Task: estimate the HSE06 with spin–orbit coupling result for Pb₃SnTe₄ in P4/mmm, No. 123.
Answer: a-axis Seebeck coefficient α_a (undoped, T = 300 K) -54 uV/K, a-axis Seebeck coefficient α_a (undoped, T = 600 K) -39 uV/K, a-axis Seebeck coefficient α_a (undoped, T = 900 K) -22 uV/K, thermopower S (undoped, c direction, 300 K) -11 uV/K, thermopower S (undoped, c direction, 600 K) -18 uV/K and thermopower S (undoped, c direction, 900 K) -18 uV/K

Task: estimate the r2SCAN with spin–orbit coupling result for Cu₂HgSiSeS₃ in Cm, No. 8 (remark: The undoped crystal's own electrons and holes change the coefficient by 10 μV/K or more up to 10¹⁸ per cm³ at 600 K and up to 10¹⁹ at 900 K, and the second set's often at heavier doping and lower temperature too. Those values, of which some even have their sign reversed, hang on the gap, and on giving electrons and holes the same relaxation time. r2SCAN usually makes a gap too narrow. HSE06 gives these bands a gap of 1.39 eV).
Answer: intrinsic S at 300 K -641 uV/K, intrinsic S at 600 K -316 uV/K and intrinsic S at 900 K -223 uV/K

Q: What does r2SCAN with spin–orbit coupling give for LuBiO₂ in R-3m, No. 166 (remark: The undoped crystal's own electrons and holes change the coefficient by 10 μV/K or more up to 10²¹ per cm³ at 300 K, up to 10²¹ at 600 K and up to 10²¹ at 900 K, and the second set's often at heavier doping and lower temperature too. Those values, of which some even have their sign reversed, hang on the overlap, and on giving electrons and holes the same relaxation time. r2SCAN can close a real gap. HSE06 gives these bands no gap)?
A: The intrinsic S at 300 K is -3 uV/K, the intrinsic S at 600 K is -2 uV/K and the intrinsic S at 900 K is -2 uV/K.

Task: estimate the HSE06 with spin–orbit coupling result for AgHg2BSe4 in I-4.
Answer: intrinsic S at 300 K -718 uV/K, intrinsic S at 600 K -406 uV/K and intrinsic S at 900 K -269 uV/K

Task: estimate the r2SCAN with spin–orbit coupling result for CoSb2-type RhP₂ (remark: The undoped crystal's own electrons and holes change the coefficient by 10 μV/K or more up to 10¹⁹ per cm³ at 600 K and up to 10¹⁹ at 900 K, and the second set's often at heavier doping and lower temperature too. Those values hang on the gap, and on giving electrons and holes the same relaxation time. r2SCAN usually makes a gap too narrow. HSE06 gives these bands a gap of 0.81 eV).
Answer: thermoelectric power of the undoped crystal along its lowest-resistivity direction at 300 K 559 uV/K, thermoelectric power of the undoped crystal along its lowest-resistivity direction at 600 K 333 uV/K, thermoelectric power of the undoped crystal along its lowest-resistivity direction at 900 K 237 uV/K, Seebeck coefficient α without doping (second most conductive axis, T = 300 K) 639 uV/K, Seebeck coefficient α without doping (second most conductive axis, T = 600 K) 380 uV/K and Seebeck coefficient α without doping (second most conductive axis, T = 900 K) 282 uV/K

Q: What does HSE06 with spin–orbit coupling give for GeRuSe in Pmn2₁, No. 31?
A: The a-axis Seebeck coefficient α_a (undoped, T = 600 K) is -399 uV/K, the a-axis Seebeck coefficient α_a (undoped, T = 900 K) is -296 uV/K, the thermoelectric power of the undoped crystal parallel to the b axis at 600 K is -222 uV/K, the thermoelectric power of the undoped crystal parallel to the b axis at 900 K is -221 uV/K, the thermopower S (undoped, c direction, 600 K) is 726 uV/K and the thermopower S (undoped, c direction, 900 K) is 521 uV/K.

Q: What does HSE06 with spin–orbit coupling give for Ag₂ZnSnTe₂S₂ in Fmm2, No. 42?
A: The intrinsic S at 300 K is -221 uV/K, the intrinsic S at 600 K is -84 uV/K and the intrinsic S at 900 K is -47 uV/K.

Q: What does HSE06 with spin–orbit coupling give for InSbSe₃ in Cmc2₁, No. 36?
A: The a-axis Seebeck coefficient α_a (undoped, T = 300 K) is -236 uV/K, the a-axis Seebeck coefficient α_a (undoped, T = 900 K) is -22 uV/K, the thermoelectric power of the undoped crystal parallel to the b axis at 300 K is -638 uV/K, the thermoelectric power of the undoped crystal parallel to the b axis at 600 K is -334 uV/K and the thermoelectric power of the undoped crystal parallel to the b axis at 900 K is -262 uV/K.

Task: estimate the r2SCAN with spin–orbit coupling result for 2-MnP₄ (remark: The undoped crystal's own electrons and holes change the coefficient by 10 μV/K or more up to 10¹⁸ per cm³ at 600 K and up to 10²⁰ at 900 K, and the second set's often at heavier doping and lower temperature too. Those values, of which some even have their sign reversed, hang on the gap, and on giving electrons and holes the same relaxation time. r2SCAN usually makes a gap too narrow. HSE06 gives these bands a gap of 1.52 eV).
Answer: Seebeck coefficient α without doping (third most conductive axis, T = 300 K) 394 uV/K, Seebeck coefficient α without doping (third most conductive axis, T = 600 K) 381 uV/K and Seebeck coefficient α without doping (third most conductive axis, T = 900 K) 344 uV/K

Task: estimate the r2SCAN with spin–orbit coupling result for LaInOSe2 in P4/nmm (remark: The undoped crystal's own electrons and holes change the coefficient by 10 μV/K or more up to 10¹⁸ per cm³ at 900 K, and the second set's often at heavier doping and lower temperature too. Those values hang on the gap, and on giving electrons and holes the same relaxation time. r2SCAN usually makes a gap too narrow. HSE06 gives these bands a gap of 1.59 eV).
Answer: intrinsic S at 600 K -76 uV/K and intrinsic S at 900 K -102 uV/K

Q: What does r2SCAN with spin–orbit coupling give for MoS₂ in P-6m2, No. 187?
A: The a-axis Seebeck coefficient α_a (undoped, T = 900 K) is -280 uV/K and the thermopower S (undoped, c direction, 900 K) is 371 uV/K.

Q: What does r2SCAN with spin–orbit coupling give for NaTa₃N₅ in Cmcm, No. 63 (remark: The undoped crystal's own electrons and holes change the coefficient by 10 μV/K or more up to 10²¹ per cm³ at 300 K, up to 10²¹ at 600 K and up to 10²¹ at 900 K, and the second set's often at heavier doping and lower temperature too. Those values hang on the overlap, and on giving electrons and holes the same relaxation time. r2SCAN can close a real gap. HSE06 gives these bands no gap)?
A: The thermopower S (undoped, c direction, 300 K) is 3 uV/K, the thermopower S (undoped, c direction, 600 K) is 0 uV/K and the thermopower S (undoped, c direction, 900 K) is -6 uV/K.

Q: What does r2SCAN with spin–orbit coupling give for Ag4ZrSe4 in I-42m?
A: The intrinsic S at 900 K is -506 uV/K.

Q: What does HSE06 with spin–orbit coupling give for Au₂AsP₂ in C2/m, No. 12?
A: The intrinsic S at 300 K is -46 uV/K, the intrinsic S at 600 K is -30 uV/K and the intrinsic S at 900 K is -20 uV/K.

Task: estimate the r2SCAN with spin–orbit coupling result for La₅GaTe₈ in I-4, No. 82 (remark: The undoped crystal's own electrons and holes change the coefficient by 10 μV/K or more up to 10¹⁸ per cm³ at 900 K, and the second set's often at heavier doping and lower temperature too. Those values hang on the gap, and on giving electrons and holes the same relaxation time. r2SCAN usually makes a gap too narrow. HSE06 gives these bands a gap of 1.38 eV).
Answer: intrinsic S at 900 K -27 uV/K

Q: What does r2SCAN with spin–orbit coupling give for ZnGeAsP in R3m, No. 160 (remark: The undoped crystal's own electrons and holes change the coefficient by 10 μV/K or more up to 10²⁰ per cm³ at 300 K, up to 10²⁰ at 600 K and up to 10²⁰ at 900 K, and the second set's often at heavier doping and lower temperature too. Those values, of which some even have their sign reversed, hang on the overlap, and on giving electrons and holes the same relaxation time. r2SCAN can close a real gap. HSE06 gives these bands a gap of 0.04 eV)?
A: The intrinsic S at 300 K is -74 uV/K, the intrinsic S at 600 K is -73 uV/K and the intrinsic S at 900 K is -72 uV/K.